Calculated properties

formula, space group, theory, calculated bandgap energy [eV], experimental value
3R-molybdenum ditelluride, #160, HSE06 hybrid DFT, 1.24, MoTe2 (phase not stated): band gap 1.0 eV (layer-type structure)